Computed values

Within r2SCAN+U, Na₄MnFeO₆ [No. 5] is found to have a maximum local moment m_max of 3.41 Bohr magnetons, a magnetization of 0.00 T and an E(lowest non-FM order) − E(FM) of -21 meV per magnetic atom.
chalcopyrite LiAlTe₂ was studied in a fit to the RPA's screening (on r2SCAN's bands), where its inverse range of the dielectric screening equals 1.11 Å⁻¹.
Within r2SCAN+D3(BJ), CO2 [I-42d] (remark: doubtful: it includes the strain energy of another functional's geometry) is found to have a formation energy of -1.0 eV atom⁻¹.
Li2BeSe2 [P-4m2] was studied in r2SCAN+rVV10, where its static relative permittivity equals 13.
Within PBEsol+D3, LiPN₂ [No. 122] (at 10 GPa) is found to have an electron effective mass of 0.43 m0.
Within HSE06, LaAuO2 [R-3m] is found to have a computed minimum vertical gap between the valence and conduction bands of 3.80 eV.
Within r2SCAN, NaCr₂O₄ [No. 12] is found to have a volume per atom of 10 Å³/atom.
Within r2SCAN, MgIn2 [P4/mmm] is found to have a net magnetic moment μ of 0.0 Bohr magnetons per atom.